* C6Nb5Si (#157): DFT-PBE unit cell volume 152.9 Å³, number of formula units Z 1
* ThCr2B6 (Immm): SevenNet-l3i5 (machine-learned potential) unit cell volume (18 atoms) 170.8 Å³, volume per atom 9.489 Å³
* AcAlO3 (#62): DFT-r2SCAN unit cell volume (Z = 4) 303.6 Å³
* silver metagermanate (#19): DFT-r2SCAN unit cell volume (Z = 4) 344.2 Å³, volume per atom 14.34 Å³